Calculated properties

Calculations on trigonal CuPdSn2 (P3m1) with DFT-PBE yield a unit cell volume (12 atoms) of 239.3 Å³ and a volume per atom of 19.94 Å³.
Calculations on monoclinic MoS3SeW (Pm) with PBE+D3(BJ) yield a unit cell volume of 107.5 Å³ and a number of atoms in the cell of 6.
With SevenNet-0 (machine-learned potential), we obtain for tetragonal Ag2CuPd5 (I4/mmm) a unit cell volume (16 atoms) of 251.1 Å³.
With MACE-MPA-0 (machine-learned potential), we obtain for Mg5CuO6 (Cmmm) a unit cell volume (24 atoms) of 231.4 Å³ and a volume per atom of 9.643 Å³.
Calculations on cubic Mo3P (Pm-3n) with r²SCAN+SOC yield a unit cell volume of 114.1 Å³, a number of atoms in the cell of 8 and a volume per atom of 14.26 Å³.
With DFT-PBE, we obtain for trigonal Bi2Se3Y4 (P-3m1) a unit cell volume (9 atoms) of 285.8 Å³ and a volume per atom of 31.76 Å³.
With SOGGA11, we obtain for tetragonal NbSbTa2 (P42/mmc) a unit cell volume (8 atoms) of 150.9 Å³.
Calculations on SbB2As3 (P-3m1) with PBE+D3(BJ) yield a unit cell volume (Z = 2) of 209.8 Å³.